Computed values

r²SCAN run on Al8Fe4Eu [I4/mmm, tetragonal] finished: unscreened intraband plasma energy = 3.71 eV, minimum unscreened ħω_p over polarizations = 3.02 eV, lowest plasmon frequency = 16.70 eV, solar absorptance of an opaque sample = 43 %, luminous transmittance of a 10 nm thick film = 29 %, hyperbolic window width = 0.00 eV
r²SCAN run on Al4Ag8Sr [I4/mmm, tetragonal] finished: unscreened intraband plasma energy = 4.85 eV, minimum unscreened ħω_p over polarizations = 4.61 eV, plasmonic quality factor −ε_1/ε_2 at 633 nm = 0.79, solar absorptance of an opaque sample = 30 %, luminous transmittance of a 10 nm thick film = 27 %, hyperbolic window width = 0.00 eV
r2SCAN+rVV10 run on Au3Ag2S3 [C2, monoclinic] finished: unscreened intraband plasma energy = 2.11 eV, minimum unscreened ħω_p over polarizations = 1.34 eV, lowest plasmon frequency = 11.13 eV, solar absorptance of an opaque sample = 72 %, luminous transmittance of a 10 nm thick film = 66 %, hyperbolic window width = 0.13 eV
r²SCAN run on LaSeS [P4/nmm, tetragonal] finished: unscreened intraband plasma energy = 5.24 eV, minimum unscreened ħω_p over polarizations = 0.49 eV, lowest plasmon frequency = 2.27 eV, spectral width of the transmission window above the plasmon = 0.00 eV, solar absorptance of an opaque sample = 47 %
r²SCAN run on SnPt6Sc [P4/mmm, tetragonal] finished: unscreened intraband plasma energy = 3.69 eV, minimum unscreened ħω_p over polarizations = 3.64 eV, lowest plasmon frequency = 23.14 eV, solar absorptance of an opaque sample = 42 %, luminous transmittance of a 10 nm thick film = 15 %, hyperbolic window width = 0.00 eV
r²SCAN run on SnAl2Ag8 [C2/m, monoclinic] finished: unscreened intraband plasma energy = 7.06 eV, minimum unscreened ħω_p over polarizations = 6.92 eV, plasmonic quality factor −ε_1/ε_2 at 633 nm = 0.98, solar absorptance of an opaque sample = 23 %, luminous transmittance of a 10 nm thick film = 28 %, hyperbolic window width = 0.00 eV
r2SCAN+rVV10 run on Bi2Se [P-3m1, trigonal] finished: unscreened intraband plasma energy = 3.08 eV, minimum unscreened ħω_p over polarizations = 2.39 eV, lowest plasmon frequency = 15.41 eV, solar absorptance of an opaque sample = 42 %, luminous transmittance of a 10 nm thick film = 7 %, hyperbolic window width = 0.00 eV
r²SCAN run on Pt3Pd4Zr [Immm, orthorhombic] finished: unscreened intraband plasma energy = 4.04 eV, minimum unscreened ħω_p over polarizations = 3.33 eV, lowest plasmon frequency = 22.42 eV, plasmonic quality factor −ε_1/ε_2 at 633 nm = 0.27, solar absorptance of an opaque sample = 35 %, luminous transmittance of a 10 nm thick film = 16 %
r²SCAN run on Ga9Hf2Mg [P4/mmm, tetragonal] finished: unscreened intraband plasma energy = 6.19 eV, minimum unscreened ħω_p over polarizations = 5.84 eV, lowest plasmon frequency = 14.54 eV, plasmonic quality factor −ε_1/ε_2 at 633 nm = 0.45, solar absorptance of an opaque sample = 26 %, luminous transmittance of a 10 nm thick film = 13 %
r²SCAN run on HfMg [Pmmn, orthorhombic] finished: unscreened intraband plasma energy = 2.57 eV, minimum unscreened ħω_p over polarizations = 1.68 eV, lowest plasmon frequency = 14.17 eV, plasmonic quality factor −ε_1/ε_2 at 633 nm = 0.18, solar absorptance of an opaque sample = 38 %, luminous transmittance of a 10 nm thick film = 19 %
r2SCAN+rVV10 run on SnAg3Te4 [I-42m, tetragonal] finished: unscreened intraband plasma energy = 2.78 eV, minimum unscreened ħω_p over polarizations = 2.72 eV, lowest plasmon frequency = 13.18 eV, solar absorptance of an opaque sample = 70 %, luminous transmittance of a 10 nm thick film = 66 %, hyperbolic window width = 0.00 eV
r²SCAN run on B32 InLi finished: unscreened intraband plasma energy = 2.83 eV, lowest plasmon frequency = 11.49 eV, solar absorptance of an opaque sample = 41 %, luminous transmittance of a 10 nm thick film = 11 %, mean interband ε″ (800–2500 nm) = 27
r2SCAN+rVV10 run on SrSeBr [Cmce, orthorhombic] finished: unscreened intraband plasma energy = 3.76 eV, minimum unscreened ħω_p over polarizations = 0.03 eV, lowest plasmon frequency = 3.27 eV, interband threshold energy E_ib = 0.87 eV, spectral width of the transmission window above the plasmon = 1.17 eV, solar absorptance of an opaque sample = 64 %
r²SCAN run on Zn3AuSr2 [Fmmm, orthorhombic] finished: unscreened intraband plasma energy = 5.07 eV, minimum unscreened ħω_p over polarizations = 4.35 eV, lowest plasmon frequency = 9.31 eV, plasmonic quality factor −ε_1/ε_2 at 633 nm = 1.2, solar absorptance of an opaque sample = 28 %, luminous transmittance of a 10 nm thick film = 43 %
r²SCAN run on Au2PdMg8 [C2/m, monoclinic] finished: unscreened intraband plasma energy = 6.24 eV, minimum unscreened ħω_p over polarizations = 5.46 eV, lowest plasmon frequency = 10.28 eV, plasmonic quality factor −ε_1/ε_2 at 633 nm = 0.94, solar absorptance of an opaque sample = 21 %, luminous transmittance of a 10 nm thick film = 25 %
r²SCAN run on Y2Sc2CBi2 [I4/mmm] finished: unscreened intraband plasma energy = 2.69 eV, minimum unscreened ħω_p over polarizations = 2.53 eV, lowest plasmon frequency = 15.04 eV, solar absorptance of an opaque sample = 58 %, luminous transmittance of a 10 nm thick film = 42 %, hyperbolic window width = 0.00 eV
r²SCAN run on ScMo2AlC2 [P63/mmc] finished: unscreened intraband plasma energy = 2.83 eV, minimum unscreened ħω_p over polarizations = 2.44 eV, lowest plasmon frequency = 21.46 eV, solar absorptance of an opaque sample = 49 %, luminous transmittance of a 10 nm thick film = 33 %, hyperbolic window width = 0.00 eV
r²SCAN run on GaRu4Nb3 [R-3m, rhombohedral] finished: unscreened intraband plasma energy = 2.50 eV, minimum unscreened ħω_p over polarizations = 1.87 eV, lowest plasmon frequency = 14.36 eV, solar absorptance of an opaque sample = 42 %, luminous transmittance of a 10 nm thick film = 12 %, hyperbolic window width = 0.00 eV
r2SCAN+rVV10 run on Bi3Sr6O2 [I4/mmm, tetragonal] finished: unscreened intraband plasma energy = 1.95 eV, minimum unscreened ħω_p over polarizations = 1.19 eV, lowest plasmon frequency = 1.22 eV, spectral width of the transmission window above the plasmon = 0.96 eV, solar absorptance of an opaque sample = 74 %, luminous transmittance of a 10 nm thick film = 77 %
r²SCAN run on Sc4HfAl5 [P4/mmm] finished: unscreened intraband plasma energy = 3.86 eV, minimum unscreened ħω_p over polarizations = 3.06 eV, lowest plasmon frequency = 15.07 eV, plasmonic quality factor −ε_1/ε_2 at 633 nm = 0.05, solar absorptance of an opaque sample = 44 %, luminous transmittance of a 10 nm thick film = 28 %
r²SCAN run on Zn3Pt2Ca [P6/mmm, hexagonal] finished: unscreened intraband plasma energy = 6.32 eV, minimum unscreened ħω_p over polarizations = 4.87 eV, lowest plasmon frequency = 11.83 eV, plasmonic quality factor −ε_1/ε_2 at 633 nm = 1.8, solar absorptance of an opaque sample = 32 %, luminous transmittance of a 10 nm thick film = 51 %
r²SCAN run on Al2ZnPd8 [C2/m, monoclinic] finished: unscreened intraband plasma energy = 5.07 eV, minimum unscreened ħω_p over polarizations = 4.52 eV, plasmonic quality factor −ε_1/ε_2 at 633 nm = 0.44, solar absorptance of an opaque sample = 35 %, luminous transmittance of a 10 nm thick film = 27 %, hyperbolic window width = 0.00 eV
r²SCAN run on Pt2P [Cmc2_1, orthorhombic] finished: unscreened intraband plasma energy = 3.01 eV, minimum unscreened ħω_p over polarizations = 2.35 eV, lowest plasmon frequency = 20.23 eV, solar absorptance of an opaque sample = 45 %, luminous transmittance of a 10 nm thick film = 21 %, hyperbolic window width = 0.00 eV
r²SCAN run on In2IrCa8 [C2/m, monoclinic] finished: unscreened intraband plasma energy = 2.04 eV, minimum unscreened ħω_p over polarizations = 1.80 eV, lowest plasmon frequency = 10.21 eV, plasmonic quality factor −ε_1/ε_2 at 633 nm = 0.33, solar absorptance of an opaque sample = 45 %, luminous transmittance of a 10 nm thick film = 34 %